Simulation summary

Hf9TaNb2O3 (space group No. 164)
functional: PBEsol+DMFT
electronic specific heat coefficient: 21.38 mJ/(mol K²)

MoWSi2C4 (space group No. 156)
functional: PBEsol+DMFT
electronic specific heat coefficient: 8.080 mJ/(mol K²)